Computed values

When BeSiAs₂ (Pmn2₁, #31) is calculated with rSCAN, the cell volume is 152.2 Å³ and the number of atoms in the cell is 8.